Simulation summary

Within r²SCAN+D3(BJ), monoclinic Mo2NbSe6 (space group Cm) is found to have an average layer spacing d_avg of 6.344 angstrom.